Simulation summary

r2SCAN with HSE06 band edges gives a Na self-interstitial in sodium hydrogen phosphoramidate in P6_3 (in equilibrium with the phases into which the crystal would decompose) (remark: further charges may be stable) a formation energy E_f of the defect with charge +1 for a Fermi level at the top of the valence band of -1.76 eV.
r2SCAN+rVV10 with HSE06 band edges gives a Zn self-interstitial in K4ZnAs2 in R-3m (in the growth that favours it most) (remark: further charges may be stable) a formation energy E_f of the defect with charge +2 for a Fermi level at the top of the valence band of 0.18 eV and a formation energy E_f of the defect with charge 0 for a Fermi level at the top of the valence band of 1.15 eV.
r2SCAN with HSE06 band edges predicts that substitutional Fe on the Cu site in CuGaOS in P2_1/c (in the growth that favours it most) has a formation energy E_f of the defect with charge +1 for a Fermi level at the top of the valence band of 0.35 eV and a formation energy E_f of the defect with charge 0 for a Fermi level at the top of the valence band of 1.41 eV.
r2SCAN+rVV10 with HSE06 band edges predicts that a vacancy on the Cd sublattice in ordered Cd0.25Zn0.75Te in P-43m (in the growth that favours it most) has a formation energy E_f of the defect with charge +4 for a Fermi level at the top of the valence band of 2.79 eV, a formation energy E_f of the defect with charge +3 for a Fermi level at the top of the valence band of 2.27 eV, a formation energy E_f of the defect with charge +2 for a Fermi level at the top of the valence band of 2.05 eV, a formation energy E_f of the defect with charge +1 for a Fermi level at the top of the valence band of 2.17 eV, a formation energy E_f of the defect with charge 0 for a Fermi level at the top of the valence band of 1.87 eV and a formation energy E_f of the defect with charge -1 for a Fermi level at the top of the valence band of 1.94 eV.
r2SCAN+rVV10 with HSE06 band edges gives substitutional La on the Hg site in HgCd2S3 in Cc (in the growth that favours it most) (remark: further charges may be stable) a formation energy E_f of the defect with charge +1 for a Fermi level at the top of the valence band of 0.22 eV and a formation energy E_f of the defect with charge 0 for a Fermi level at the top of the valence band of 1.73 eV.
r2SCAN with HSE06 band edges gives substitutional F on the O site in InGaO3 in R-3 (in the growth that favours it most) a formation energy E_f of the defect with charge +1 for a Fermi level at the top of the valence band of -2.96 eV and a formation energy E_f of the defect with charge 0 for a Fermi level at the top of the valence band of 0.44 eV.
r2SCAN with HSE06 band edges predicts that a S self-interstitial in 6H-zinc monosulfide (in the growth that favours it most) has a formation energy E_f of the defect with charge +2 for a Fermi level at the top of the valence band of 1.58 eV, a formation energy E_f of the defect with charge +1 for a Fermi level at the top of the valence band of 1.53 eV, a formation energy E_f of the defect with charge 0 for a Fermi level at the top of the valence band of 2.21 eV, a formation energy E_f of the defect with charge -1 for a Fermi level at the top of the valence band of 5.86 eV and a formation energy E_f of the defect with charge -2 for a Fermi level at the top of the valence band of 8.55 eV.
r2SCAN+rVV10 with HSE06 band edges predicts that substitutional Zr on the Pr site in CsPrS2 in R-3m (in the growth that favours it most) (remark: further charges may be stable) has a formation energy E_f of the defect with charge +1 for a Fermi level at the top of the valence band of -1.93 eV, a formation energy E_f of the defect with charge 0 for a Fermi level at the top of the valence band of 0.74 eV and a formation energy E_f of the defect with charge -1 for a Fermi level at the top of the valence band of 4.19 eV.
r2SCAN with HSE06 band edges predicts that substitutional Zr on the Sc site in Ca2ScSbO6 in P2_1/c (in the growth that favours it most) has a formation energy E_f of the defect with charge +1 for a Fermi level at the top of the valence band of -3.33 eV and a formation energy E_f of the defect with charge -1 for a Fermi level at the top of the valence band of 6.43 eV.
r2SCAN+rVV10 with HSE06 band edges gives Sb on Te's site in Cs2Te3 in Cmc21 (site 4a at 0 0.28 0.65, in the growth that favours it most) a formation energy E_f of the defect with charge +1 for a Fermi level at the top of the valence band of 0.21 eV, a formation energy E_f of the defect with charge 0 for a Fermi level at the top of the valence band of 0.47 eV and a formation energy E_f of the defect with charge -1 for a Fermi level at the top of the valence band of 1.55 eV.
r2SCAN with HSE06 band edges predicts that F on O's site in Ti3O3N2 in Cmcm (site 8f at 0 0.04 0.12, in equilibrium with the phases into which the crystal would decompose) (remark: further charges may be stable) has a formation energy E_f of the defect with charge +1 for a Fermi level at the top of the valence band of -1.86 eV and a formation energy E_f of the defect with charge 0 for a Fermi level at the top of the valence band of 0.86 eV.
r2SCAN with HSE06 band edges gives substitutional F on the O site in Bi3TaO7 in P-1 (site 2i at 0.47 0.38 0.69, in the growth that favours it most) (remark: further charges may be stable) a formation energy E_f of the defect with charge +1 for a Fermi level at the top of the valence band of -1.79 eV.